First-principles data

Q: What does hybrid DFT (HSE06) give for Al on La's site next to Sr on La's site in hexagonal La2O3 (P-3m1) (remark: shallow levels aren't counted)?
A: The lowest stable charge is -1 e.

Task: estimate the hybrid DFT (HSE06) result for zinc substituting for indium next to aluminum substituting for indium in bixbyite diindium trioxide (Ia-3, #206) (remark: shallow levels aren't counted).
Answer: lowest stable charge -1 e

Q: What does hybrid DFT (HSE06) give for a vacant aluminum site next to magnesium substituting for aluminum in theta-aluminum(III) oxide (remark: Mg_Al–v_Al(-4) may not be converged; Mg_Al–v_Al can rearrange into a lower defect; shallow levels aren't counted)?
A: The lowest stable charge is -4 e.

Q: What does hybrid DFT (HSE06) give for N on O's site next to Y on Hf's site in HfSiO4 (I41/amd) (remark: shallow levels aren't counted)?
A: The lowest stable charge is -2 e.

Task: estimate the hybrid DFT (HSE06) result for magnesium substituting for hafnium next to fluorine substituting for oxygen in HfZrO4 (hafnium zirconate) (Pc, #7) (ordered alloy phase) (remark: shallow levels aren't counted).
Answer: lowest stable charge -1 e